First-principles data

According to r2SCAN+rVV10, LiScP$_{2}$S$_{6}$ (space group P$\bar{3}$1c) has an exfoliation energy normalised by in-plane area of 15.3 meV/Å², an E$_{exfol}$/atom of 49 meV per atom, an ionization potential of the 2D sheet of 7.09 eV, an electron affinity (EA) of a single layer of 4.55 eV and a layer thickness between outermost atomic planes of 3.26 Å.

At the r2SCAN+rVV10 level, C$_{5}$H$_{3}$ClCuNS (space group P2$_{1}$/c) shows an exfoliation energy normalised by in-plane area of 16.2 meV/Å², an E$_{exfol}$/atom of 14 meV per atom, an ionization potential of the 2D sheet of 3.92 eV and an electron affinity (EA) of a single layer of 2.48 eV.

According to r2SCAN+rVV10, GeSi$_{2}$As$_{3}$ (space group C2/m) has an exfoliation energy normalised by in-plane area of 17.2 meV/Å², an E$_{exfol}$/atom of 57 meV per atom, an ionization potential of the 2D sheet of 5.67 eV and an electron affinity (EA) of a single layer of 3.74 eV.

According to r2SCAN+rVV10, Nb2PdSe2S4 (space group C2/m) has an exfoliation energy normalised by in-plane area of 23.0 meV/Å², an E$_{exfol}$/atom of 78 meV per atom, a N(E$_{F}$) of the monolayer of 0.16 per eV per atom, a monolayer band overlap of 0.58 eV and a monolayer WF of 5.49 eV.

At the r2SCAN+rVV10 level, C$_{13}$H$_{9}$ClCu$_{2}$N$_{4}$ (space group P$\bar{1}$) shows an exfoliation energy normalised by in-plane area of 14.5 meV/Å², an E$_{exfol}$/atom of 40 meV per atom, an electrostatic potential step across the monolayer of 0.09 eV and a layer thickness between outermost atomic planes of 3.03 Å.

According to r2SCAN+rVV10, thallium tellurite (Tl$_{2}$TeO$_{3}$) (space group P2$_{1}$/c) has an exfoliation energy normalised by in-plane area of 24.9 meV/Å², an E$_{exfol}$/atom of 89 meV per atom and a rigid-layer exfoliation energy of 30.1 meV/Å².

At the r2SCAN+rVV10 level, MnTeSe (space group P3m1) shows an exfoliation energy normalised by in-plane area of 24.5 meV/Å², an E$_{exfol}$/atom of 99 meV per atom, a N(E$_{F}$) of the monolayer of 0.33 per eV per atom, an electrostatic potential step across the monolayer of 0.72 eV and a net moment μ$_{net}$ of the free-standing layer of 3.08 μB per formula unit.

According to r2SCAN+rVV10, Ag$_{3}$ZrBr$_{8}$ (space group R$\bar{3}$m) has an exfoliation energy normalised by in-plane area of 13.3 meV/Å², an E$_{exfol}$/atom of 62 meV per atom, a N(E$_{F}$) of the monolayer of 0.57 per eV per atom and a monolayer WF of 6.59 eV.